Computed values

crystal & space group & system & theory & PBEsol harmonic phonon heat capacity C_V at 298 K [J/(mol K)] \\
\hline
CsTe₃YZn & Cmcm & element: Cs & PBEsol, harmonic, at constant volume & 146.4 \\
half-Heusler RhSbZr & - & element: Sb & PBEsol, harmonic, at constant volume & 70.5 \\
CdRbSb & P6₃/mmc & element: Rb & PBEsol, harmonic, at constant volume & 73.5 \\
PtRa₂ & Fm3̄m & - & PBEsol, harmonic, at constant volume & 74.4 \\
As₂K₂Pd & Cmcm & - & PBEsol, harmonic, at constant volume & 120.5 \\
BeIr₂SiTh & I4mm & element: Ir & PBEsol, harmonic, at constant volume & 108.5 \\
Pb₇Rh₃ & Im3̄m & - & PBEsol, harmonic, at constant volume & 245 \\
ScAlCO & R-3m & - & PBEsol, harmonic, at constant volume & 71.6 \\
LiNbSi2 & I4/mmm & - & PBEsol, harmonic, at constant volume & 83.6 \\
Ge₂Pd₂Th & I4/mmm & element: Ge & PBEsol, harmonic, at constant volume & 119.5 \\
H₂SnTa₃ & P4₂/mmc & element: H & PBEsol, harmonic, at constant volume & 100.2 \\
CsInSn2S6 & P-31m & - & PBEsol, harmonic, at constant volume & 231 \\
Be₂CuInTe₄ & I4̄ & - & PBEsol, harmonic, at constant volume & 180.0 \\
GeMgTh & I4/mmm & - & PBEsol, harmonic, at constant volume & 71.1 \\
NdInS2 & Fd-3m & - & PBEsol, harmonic, at constant volume & 95.6 \\
GaLiZn & P6̄m2 & - & PBEsol, harmonic, at constant volume & 69.3 \\
Ac3RuIr2Sn3 & P-62m & - & PBEsol, harmonic, at constant volume & 219.6 \\
GaPtTm & Pnma & - & PBEsol, harmonic, at constant volume & 72.3 \\
lithium zirconium nitride (Li2ZrN2) & P3̄m1 & - & PBEsol, harmonic, at constant volume & 89.0 \\
hexagonal GePd₂ & - & - & PBEsol, harmonic, at constant volume & 71.4 \\
ordered Zr₀.₅Ti₀.₅Te & P6̄m2 & element: Te & PBEsol, harmonic, at constant volume & 47.0 \\
LuTcB4 & Cmmm & - & PBEsol, harmonic, at constant volume & 97.8 \\
CsAc2CuSeS3 & Cmcm & element: Cu & PBEsol, harmonic, at constant volume & 190.4 \\
AgAsSr & P6₃/mmc & element: Sr & PBEsol, harmonic, at constant volume & 72.6 \\